Formula & Space group & expt. & Theory & Remark & E_f [eV per atom] \\
\hline
VAu5Ag2 & I4/mmm & - & SevenNet-0 (machine-learned potential) & - & 0.0 \\
Al4BP5 & R3m & - & DFT (PBEsol) & - & -0.4 \\
Cu₂FeO₂(BO₃) & P2₁/c, No. 14 & - & r²SCAN+U & - & -1.6 \\
Rb₄Si₅O₁₂ & P4₂/n, No. 86 & - & r2SCAN meta-GGA & - & -2.8 \\
GdPuO4 & I41/amd & - & r2SCAN meta-GGA & - & -3.4 \\
Ca₅Au₄In & P4/mmm, No. 123 & - & HSE06 hybrid DFT & doubtful: it includes the strain energy of another functional's geometry & -0.7 \\
rhombohedral barium carbodiimide & - & BaCN2 (phase not stated): formation enthalpy = -63.6 kcal/mol (298 K) & r2SCAN meta-GGA & - & -0.9 \\
Ba₃Pt₄Sn₄ & I-43m, No. 217 & - & r2SCAN meta-GGA & - & -0.8 \\
Ce5Cu19P12 & P31m & - & r2SCAN meta-GGA & - & -0.6 \\
V₅Ir₂Pt₄ & Pbam, No. 55 & - & r2SCAN meta-GGA & - & -0.6 \\
TaNbVRu & F-43m, No. 216 & - & r2SCAN meta-GGA & - & -0.3 \\
marcasite-type ruthenium diphosphide & Pnnm, No. 58 & - & optB86b-vdW & - & -0.6 \\
ReOsB₄ & Amm2, No. 38 & - & r2SCAN meta-GGA & - & -0.4 \\
GeNb(PO₄)₃ & R3c, No. 161 & - & r2SCAN meta-GGA & - & -2.4 \\
Cu3Mg(OH)6Cl2 & P-3m1 & - & vdW-DF3-opt2 & - & -1.1 \\
Cs₂FeCrS₄ & Fddd, No. 70 & - & r²SCAN+rVV10 & - & -1.2 \\
Ti₄NiN₂ & Cmcm, No. 63 & - & r2SCAN meta-GGA & - & -1.3 \\
BaHgOsO₆ & C2, No. 5 & - & r2SCAN meta-GGA & - & -1.4 \\
La₁₂OCl₃₄ & Pm, No. 6 & - & r2SCAN meta-GGA & - & -2.8 \\
Ca₂IrAuC & P4/mmm, No. 123 & - & r2SCAN meta-GGA & - & -0.5 \\
Mg₃Au₂Zn₄ & C2/m, No. 12 & - & r2SCAN meta-GGA & - & -0.3 \\
Zr₆RuSe₂ & P-62m, No. 189 & - & r2SCAN meta-GGA & - & -0.8 \\
CsBiPdF₆ & Cm, No. 8 & - & r2SCAN meta-GGA & - & -2.3 \\
HfTa₄Nb₅ & P4/mmm, No. 123 & - & DFT (PBEsol) & - & 0.0 \\
Ni₃Mn₃S₈ & R-3m, No. 166 & - & r2SCAN meta-GGA & - & -0.7 \\
IrBiS & P213 & - & r²SCAN+D3(BJ) & - & -0.4 \\
Sr₂MgZn & P4/mmm, No. 123 & - & DFT (PBEsol) & - & -0.1 \\
KRhO₂ & P6₃/mmc, No. 194 & - & r2SCAN meta-GGA & - & -1.3 \\
C₂₄H₂₄CuN₆O₁₄S₂ & P-1, No. 2 & - & r²SCAN+rVV10 & - & -0.5 \\
Al₄Se₃S₃ & Cm, No. 8 & - & PET-MAD-S 1.6+D3(BJ) (machine-learned potential) & - & -1.1 \\
Cs2GeClBr5 & I4mm & - & HSE06 hybrid DFT & - & -1.3 \\
RhPdZnAl & P4mm & - & BEEF-vdW & doubtful: it includes the strain energy of another functional's geometry & -0.7 \\